Computed values

monoclinic ordered Mg0.5Zn0.5SiN2 (No. 7) was studied in HSE, where its formation energy equals -1.1 eV per atom.

Within optB86b-vdW, Ag2HgGeS2Te2 (C2) (remark: doubtful: it includes the strain energy of another functional's geometry) is found to have a formation energy of -0.1 eV per atom.